First-principles data

[DFT-PBEsol] Ni2In3 in P-3m1, No. 164: lowest optical phonon at the zone centre (negative if imaginary) = 111.2 cm⁻¹
[DFT-r2SCAN] SrTeO4 in Pbcn, No. 60, at 600 K: frequency below which heat is carried in 100 nm grains (50%) = 58 cm-1, frequency below which heat is carried in 100 nm grains (90%) = 337 cm-1
[a dielectric-dependent hybrid + SOC] interface of SrSnO3 with SrTiO3 grown on SrSn0.5Ti0.5O3(001) (remark: this method failed a lab check: barrier for electrons): electron barrier from the first layer into the second = -0.183 eV
[DFT-r2SCAN] GdYZn2As2O2 in P4mm, No. 99: mean Bader charge (Gd) = 2.05 e, mean Bader charge (Y) = 2.15 e, mean Bader charge (Zn) = 0.51 e, mean Bader charge (As) = -1.22 e, mean Bader charge (O) = -1.40 e
[DFT-r2SCAN] La2YScS6 in P2_1/c, No. 14: vibrational free energy (50 K) = 34 meV/atom, vibrational free energy (100 K) = 31 meV/atom, vibrational free energy (200 K) = 13 meV/atom, vibrational free energy (298 K) = -15 meV/atom, vibrational free energy (600 K) = -144 meV/atom, vibrational free energy (1000 K) = -374 meV/atom
[optPBE-vdW] Mn2AlB2 MAB phase: net moment = 0.11 μB/atom
[DFT-HSE06] Mg3MoO6 in R3: electronic permittivity = 3.99, refractive index = 2.00, birefringence = 0.025, reflectance below the gap = 0.111, electronic polarisability = 12.5 Å³ per formula unit
[DFT-r2SCAN] NbPd6Ag in P4/mmm, No. 123: calculated band gap = 0.00 eV
[DFT-r2SCAN] Y2Ag2Au in I4/mmm, No. 139: field gradient Vzz (Y) = 0.92 ×10²¹ V/m², field gradient's asymmetry (Y) = 0.00, field gradient Vzz (Ag) = 1.85 ×10²¹ V/m², field gradient's asymmetry (Ag) = 0.00
[r²SCAN+rVV10] AgCuZnSiTe4 in I-4: electrons per atom (filled shells, Ag 4d) = 9.9, band centre from the valence band top (filled shells, Ag 4d) = -4.34 eV, electrons per atom (filled shells, Cu 3d) = 9.8, band centre from the valence band top (filled shells, Cu 3d) = -2.38 eV, electrons per atom (filled shells, Zn 3d) = 10, band centre from the valence band top (filled shells, Zn 3d) = -7.57 eV
[BLYP] chalcopyrite ZnSnP2 in I-42d, No. 122: isotropic shear modulus = 36.9 GPa, isotropic Young's modulus = 90.0 GPa, isotropic Poisson's ratio = 0.221, elastic constant C11 = 87.7 GPa, elastic constant C12 = 36.7 GPa, elastic constant C13 = 36.7 GPa
[DFT-r2SCAN] La5NiAu2 in Pbam, No. 55: width of hyperbolic range = 0.00 eV, mean interband ε2 from 800 to 2500 nm = 47